crystal, space group, method, result
tetragonal BeGe2Si3As2, P-4m2, r2SCAN meta-GGA, cell volume 161.0 Å³; number of atoms in the cell 8
rhombohedral ZnBe3STe3, R3m, r2SCAN meta-GGA, "cell volume (hexagonal axes, Z = 3) 523.2 Å³"
tetragonal NiRh2HgC, P4/mmm, DFT-LDA, cell volume (Z = 1) 62.27 Å³; volume per atom 12.45 Å³
hexagonal Ge3As4, P6_3/m, SevenNet-0 (machine-learned potential), cell volume (14 atoms) 367.7 Å³
orthorhombic Hf2SiGeO8, Cmmm, MACE-MPA-0 (machine-learned potential), cell volume 256.1 Å³; number of formula units Z 2
monoclinic Sn2GeS2Se4, C2/m, HSE06+D3, cell volume (Z = 2) 439.4 Å³
orthorhombic VTlF8, Amm2, PET-MAD-S 1.6 (machine-learned potential), cell volume (Z = 2) 266.8 Å³
Sc3BN4, P3m1, PET-OMat-S (machine-learned potential), cell volume (8 atoms) 101.8 Å³
tetragonal Al2TlCo3, P4/mmm, DFT-LDA, cell volume 74.27 Å³; number of formula units Z 1; volume per atom 12.38 Å³
rhombohedral BeCs4Sb2, R-3m, BEEF-vdW, cell volume (hexagonal axes) 1122 Å³; number of atoms in the cell 21
rhombohedral Mg3Hg2S4Se, R3m, GGA-PBEsol, cell volume (hexagonal axes) 731.7 Å³; number of formula units Z 3
tetragonal GeSb, P4/mmm, MACE-MPA-0 (machine-learned potential), cell volume (Z = 1) 50.74 Å³
trigonal Pt2BaRaP2, P-3m1, r2SCAN meta-GGA, cell volume 149.0 Å³; number of atoms in the cell 6
orthorhombic ScCuSe2, Pnma, r2SCAN+rVV10, cell volume 327.7 Å³; number of formula units Z 4
tetragonal Fe5S4, I4/m, GGA-PBEsol, cell volume 215.9 Å³; number of atoms in the cell 18; volume per atom 11.99 Å³
Sc2InAlN4, P4/mmm, SevenNet-0 (machine-learned potential), cell volume 90.08 Å³; number of atoms in the cell 8; volume per atom 11.26 Å³
hexagonal Ni5Co, P-62m, GGA-PBEsol, cell volume 62.37 Å³; number of atoms in the cell 6
orthorhombic AlGa2As2Sb, Imm2, GGA-PBEsol, cell volume 296.1 Å³; number of formula units Z 2
Ba2Sr3Bi3, P63/mcm, r2SCAN meta-GGA, cell volume (16 atoms) 668.0 Å³
CsB3O5, P212121, AM05, cell volume 510.8 Å³; number of atoms in the cell 36
CaSiO3-walstromite, -, r2SCAN+rVV10, cell volume 370.5 Å³; number of atoms in the cell 30
orthorhombic Al3GaIr2, Pmc2_1, r2SCAN meta-GGA, cell volume 177.7 Å³; number of atoms in the cell 12
rhombohedral AuBa2As, R-3m, GGA-PBEsol, cell volume (hexagonal axes) 429.2 Å³; number of atoms in the cell 12; volume per atom 35.77 Å³
orthorhombic Pd4Ca3Si4, Immm, r2SCAN meta-GGA, cell volume 397.8 Å³; number of formula units Z 2